Ca$_{6}$SnO$_{8}$ (calcium tin oxide) in Fm$\bar{3}$m was studied in r2SCAN, where its donor level depth E$_{C}$ − E$_{D}$ (hydrogenic model) equals 65.0 meV, its orbit radius of a donor electron in the hydrogenic model equals 10.0 Å and its total (electronic + ionic) dielectric constant ε$_{0}$ for screening of a point charge equals 11.1.

Within r2SCAN, β-Sr$_{2}$SiO$_{4}$ in P2$_{1}$/c is found to have a donor level depth E$_{C}$ − E$_{D}$ (hydrogenic model) of 67.8 meV, an orbit radius of a donor electron in the hydrogenic model of 9.1 Å and a total (electronic + ionic) dielectric constant ε$_{0}$ for screening of a point charge of 12.2.

Ga$_{2}$TeS$_{2}$ in Cc was studied in r2SCAN, where its donor level depth E$_{C}$ − E$_{D}$ (hydrogenic model) equals 25.7 meV, its orbit radius of a donor electron in the hydrogenic model equals 25.0 Å and its total (electronic + ionic) dielectric constant ε$_{0}$ for screening of a point charge equals 11.2.